Computed values

crystal; space group; system; functional; result
tetragonal ZnAl2Se4; I-4; self-trapped hole; r²SCAN; "trapping energy 0.16 eV; level above valence band 0.83 eV; distortion energy 0.67 eV"
hexagonal Ca2Pd3Ag; P63/mmc; -; r²SCAN; "mean Bader charge (Ca) 1.37 e; mean Bader charge (Pd) -0.78 e; mean Bader charge (Ag) -0.39 e"